formula; space group; method; remark; result
scandium disilicate; P21/c, monoclinic; DFT (r2SCAN); -; "unit-cell volume 251.8 Å³; number of formula units Z 2"
PaLiCl6; C2/m, monoclinic; r²SCAN+rVV10; -; cell volume (Z = 2) 420.3 Å³
zinc metagermanate; Pnma, orthorhombic; hybrid DFT (HSE06); -; "volume of the unit cell 184.8 Å³; number of formula units Z 4; volume per atom 9.240 Å³"
B2 YRh; Pm-3m; DFT (PBEsol); -; "cell volume V (2 atoms) 38.73 Å³; volume per atom 19.37 Å³"
Al2Ir2CoMnV2; P-4m2, tetragonal; DFT (r2SCAN); -; unit cell volume (Z = 1) 105.7 Å³
half-Heusler NiHoSb; -; optB88-vdW; -; "unit cell volume (Z = 4) 252.6 Å³; volume per atom 21.05 Å³"
Ga2BaSe2Te2; Cccm, orthorhombic; hybrid DFT (HSE06); -; "volume of the unit cell 925.9 Å³; number of formula units Z 4; volume per atom 33.07 Å³"
Bi3Be4Na; R-3m, rhombohedral; SCAN+rVV10; -; conventional cell volume (hexagonal axes, 24 atoms) 513.7 Å³
GaAlBSb3; Cm; DFT (r2SCAN); -; "unit-cell volume 301.6 Å³; number of atoms in the cell 12"
Fe2Cr; P-3m1, trigonal; PET-OMat-S (machine-learned potential); -; "cell volume 34.12 Å³; number of atoms in the cell 3"
Ca2NI; P63/mmc, hexagonal; r²SCAN+D3(BJ)-ATM; -; "unit-cell volume 179.1 Å³; number of atoms in the cell 8; volume per atom 22.39 Å³"
MoPb12S2; P-3m1; r²SCAN+rVV10; -; "unit-cell volume 424.6 Å³; number of formula units Z 1"
AlIrCoHf; F-43m, cubic; DFT (r2SCAN); -; "unit cell volume 237.1 Å³; number of atoms in the cell 16; volume per atom 14.82 Å³"
In2Au8Mg; Immm, orthorhombic; DFT (r2SCAN); -; unit cell volume (Z = 2) 415.8 Å³
Cd2HgTe3; Cmc21, orthorhombic; r²SCAN+rVV10; -; "unit-cell volume 832.1 Å³; number of atoms in the cell 24"
Al9NiMoTa; R3, rhombohedral; EAM (force field); doubtful: it relaxed to a cell whose proportions differ from the given one's by over 8%; "volume of the unit cell (hexagonal axes) 589.0 Å³; number of atoms in the cell 36; volume per atom 16.36 Å³"
ordered PtGe0.5Si0.5; P21/m, monoclinic; DFT (PBE); -; conventional cell volume (8 atoms) 129.3 Å³
W5Mo; C2/m; DFT (r2SCAN); -; unit cell volume (Z = 2) 191.2 Å³
Sc2Pd3Ag; P4mm; DFT (LDA); -; "conventional cell volume 97.24 Å³; number of formula units Z 1; volume per atom 16.21 Å³"
antifluorite rubidium oxide; -; rev-vdW-DF2; -; unit cell volume (Z = 4) 313.1 Å³
BeLiAs; P4/nmm, tetragonal; MACE-MPA-0+D3(BJ) (machine-learned potential); -; "unit cell volume 82.03 Å³; number of formula units Z 2; volume per atom 13.67 Å³"
MgBaTe2; R-3m, rhombohedral; PET-OMAD-S (machine-learned potential); -; "conventional cell volume (hexagonal axes) 396.2 Å³; number of atoms in the cell 12"
Mn2MgSr2As2O2; I4/mmm, tetragonal; DFT (r2SCAN); -; "volume of the conventional unit cell 318.4 Å³; number of formula units Z 2"
hcp scandium; P63/mmc, hexagonal; MACE-MPA-0 (machine-learned potential); -; "conventional cell volume (2 atoms) 48.63 Å³; volume per atom 24.32 Å³"
MoTiN2; P-6m2, hexagonal; PET-OMat-S (machine-learned potential); -; "cell volume V 39.70 Å³; number of formula units Z 1"
Hf2Fe2IrRhAl2; P-4m2; N12; -; "cell volume V 113.1 Å³; number of formula units Z 1"
Cd6Se3Te2S; Cm, monoclinic; PET-OMAD-S (machine-learned potential); -; unit-cell volume (24 atoms) 706.1 Å³
Rb6PdSn2; R-3m; DFT (r2SCAN); -; "unit cell volume (hexagonal axes, Z = 3) 1203 Å³; volume per atom 44.56 Å³"
ordered KHf0.25Ti0.75S2; R-3m, rhombohedral; DFT (r2SCAN); -; unit cell volume (hexagonal axes, 48 atoms) 1007 Å³
In4P6S18; P21/c, monoclinic; AM05; it relaxed far from the starting structure; "unit cell volume 2112 Å³; number of atoms in the cell 56"
chlorine trifluoride; Cmc21, orthorhombic; PET-OMAD-S+D3(BJ) (machine-learned potential); -; volume of the unit cell (16 atoms) 248.8 Å³
tetragonal copper cadmium germanium selenide; -; DFT (r2SCAN); -; "volume of the conventional unit cell 369.3 Å³; number of formula units Z 2"